Calculated properties

With MACE-MPA-0 (machine-learned potential), we obtain for keutschite (AgCu2AsS4) a min. optical phonon freq. at Γ (imag. as negative) of 42.41 1/cm.
Calculations on Mn3Ir in Pm-3m, no. 221 with DFT-PBEsol yield a min. optical phonon freq. at Γ (imag. as negative) of 175.7 1/cm.
Calculations on Zr3TaC2N2 in R-3m, no. 166 ((0001) in-plane biaxial strain of +1.5%) with PET-OMat-S (machine-learned potential) yield a min. optical phonon freq. at Γ (imag. as negative) of 103.2 1/cm.
With DFT-r2SCAN, we obtain for CsRbK2Au2Sb2 in Pm, no. 6 ((001) in-plane biaxial strain of -1.5%) a min. optical phonon freq. at Γ (imag. as negative) of 34.66 1/cm.